First-principles data

- Au6Ga2Al (space group C2/m, no. 12): r2SCAN mean interband ε2 from 800 to 2500 nm 50
- Hf3ZrRh4 (space group R-3m, no. 166): r2SCAN colour CIELAB (L*) 77, colour CIELAB (a*) 3, colour CIELAB (b*) 20, colour CIELAB (C*) 20
- Sr3Au8In3 (space group C2/m, no. 12): r2SCAN elastic constant (C46) 3.9 GPa
- MgLaNi2As2 (space group C2/m, no. 12), point defect Cd_Mg, 1 in every 4 substituted: HSE06 (remark: doubtful: it includes the strain energy of another functional's geometry) substitution energy 1.46 eV
- Fe29InO40 (space group I-4): r2SCAN+U formation energy -1.65 eV/atom
- AgCrTaS4 (space group Imma, no. 74): r2SCAN elastic constant (C11) 121 GPa, elastic constant (C12) 53.4 GPa, elastic constant (C13) 65.9 GPa, elastic constant (C22) 119 GPa, elastic constant (C23) 77.6 GPa, elastic constant (C33) 112 GPa
- HfRhIrSn (space group F-43m, no. 216): r2SCAN reflectance (450 nm) 45 %, reflectance (550 nm) 42 %, reflectance (633 nm) 39 %, reflectance (650 nm) 38 %
- sodium chromate (space group R-3, no. 148), ε_biax = -0.5% in the (0001) plane: PBEsol energy relative to the unstrained cell 0.159 meV/atom, mean in-plane stress, positive in tension -0.331 GPa
- TeSe5 (space group C2), Sb on Se's site, site 2b at 0 0.95 0.5, in the growth that favours it most: r2SCAN+rVV10 with HSE06 band edges formation energy with Fermi level in mid gap 0.70 eV
- BaDy2CoO5 (space group Immm, no. 71): r2SCAN mean field temperature without 4f moments 331 K, Curie Weiss temperature without 4f moments -323 K, magnon bandwidth 60 meV, fastest magnon speed 34 km/s, slowest magnon speed 0.50 km/s
- YNiBN (space group P4/nmm): r2SCAN elastic constant (C11) 304 GPa, elastic constant (C12) 151 GPa, elastic constant (C13) 112 GPa, elastic constant (C33) 386 GPa, elastic constant (C44) 110 GPa, elastic constant (C66) 156 GPa
- BaSr5Ca2 (space group Pbam): r2SCAN field gradient Vzz (Ba) 1.50 ×10²¹ V/m², field gradient's asymmetry (Ba) 0.65, quadrupole coupling size (Ba) 8.56 MHz, highest NQR line (Ba) 4.57 MHz, field gradient Vzz (Ca) -0.19 ×10²¹ V/m², field gradient's asymmetry (Ca) 0.16
- BaZn2SnBi (space group P4/nmm, no. 129): r2SCAN+rVV10 mean Bader charge (Ba) 1.27 e, mean Bader charge (Zn) -0.05 e, mean Bader charge (Sn) -0.67 e, mean Bader charge (Bi) -0.51 e
- Zn2Cr3O8 (space group P-1, no. 2): r2SCAN+U magnetisation 0.51 T
- cubic Li (110) on top of hexagonal Pt2B (10-10), coincidence cell 4: r2SCAN+rVV10 work of separation 2.80 J/m², shortest distance across 2.22 Å, contact potential -2.20 eV
- MgPdAl2 (space group Pnma, no. 62): r2SCAN states at the Fermi level per eV per atom of its element (Pd 4d) 0.087, states at the Fermi level per eV per atom of its element (Al 3p) 0.23
- Pd12Zn3In (space group P4/mmm, no. 123): r2SCAN resistivity times mean free path along worst axis 12.2 ×10⁻¹⁶ Ω m²
- Y2Sc2Se3S (space group Pm, no. 6), ε_biax = -1% in the (001) plane: LDA volume 20.1 Å³/atom
- ZnO/Mg0.375Zn0.625O heterojunction (substrate: ZnO(0001)): HSE06 + SOC electron barrier from the first layer into the second 0.509 eV, calculated first layer's gap 2.47 eV, calculated second layer's gap 3.34 eV
- TiCo6Ge6 (space group P6/mmm, no. 191): PBEsol elastic constant C33 430.7 GPa, elastic constant C44 101.4 GPa, Poisson's ratio (Hill average) 0.258, longitudinal speed of sound in a polycrystal 6.330 km/s, transverse speed of sound in a polycrystal 3.616 km/s, elastic Debye temperature 515.9 K
- Na3AcPu2S6 (space group C2/m): r2SCAN calculated least direct gap 0.93 eV
- LiF (001) (rock salt type)–Pt3Sn (111) interface: r2SCAN+rVV10 spacing 2.79 Å
- Tl6SI4 (space group P4/mnc, no. 128), geometry from r2SCAN plus rVV10 nonlocal correlation: r2SCAN+rVV10 with independent particles and HSE06's gap, where absorption reaches 1 per μm calculated optical gap 2.22 eV; vs expt.: band gap = 2.04 eV (direct)
- Pt2IBr2Cl3 (space group Cc, no. 9): PET-OMat-S+D3(BJ) (machine-learned potential) bulk modulus 20 GPa
- RbPbTbCl6 (space group P-31c, no. 163): r2SCAN+rVV10 shifted to the HSE06 gap refractive index at long wavelengths 1.75, electronic permittivity 3.05, refractive index at 589 nm 1.78, birefringence at long wavelengths 0.045, birefringence at 589 nm 0.051, Abbe number 29
- MnCo3Al2 (space group P4/mmm, no. 123): LDA net magnetic moment 0.69 μB/atom
- BaAg2Ge2 (space group I4/mmm, no. 139): r2SCAN rms displacement along one axis at 0 K (Ba) 0.038 Å, rms displacement along one axis at 0 K (Ag) 0.047 Å, rms displacement along one axis at 0 K (Ge) 0.045 Å
- hexagonal CuS (0001) on top of orthorhombic Ta3N5 (001): r2SCAN+rVV10 (remark: this method failed a lab check: work of separation) work of separation 1.36 J/m²
- KNaPa2O6 (space group R3, no. 146): HSE06 calculated band gap 5.05 eV
- RaSrSTe (space group P2/m, no. 10), Pm-ordered, unlike-pair fraction 67%: OFR2 (remark: doubtful: it includes the strain energy of another functional's geometry) energy relative to the R3m order 38.72 meV/atom
- SrCo2Sn2 (space group I4/mmm, no. 139): PBEsol calculated band gap 0.00 eV
- cesium hexafluoroplatinate(IV) (space group Fm-3m, no. 225): rev-vdW-DF2 (remark: doubtful: it includes the strain energy of another functional's geometry) formation energy -2.30 eV/atom